Calculated properties

K₂S₂O₅ (P2₁/m); r2SCAN+rVV10; cell volume (Z = 2) 304.6 Å³
Al₃Ru₄Ge (P4/mmm); hybrid DFT (HSE06); cell volume 105.3 Å³; number of atoms in the cell 8
Bi₂GeTeSe₃ (R3m); r2SCAN+rVV10; cell volume (hexagonal axes, 21 atoms) 594.7 Å³; volume per atom 28.32 Å³
Ga₅HfZr₂ (I4mm); DFT (LDA); cell volume (Z = 2) 271.0 Å³
Zr₂InTlO₆ (Amm2); MACE-MPA-0 (machine-learned potential); cell volume 421.3 Å³; number of formula units Z 2; volume per atom 21.07 Å³
Al₃NiRu₂ (Pmmm); DFT (LDA); cell volume 149.5 Å³; number of formula units Z 2; volume per atom 12.46 Å³
NiAg6 (R-3m); DFT (r2SCAN); cell volume (hexagonal axes) 344.5 Å³; number of atoms in the cell 21
MoVBr₆ (P3̄1m); rVV10; cell volume 223.8 Å³; number of formula units Z 1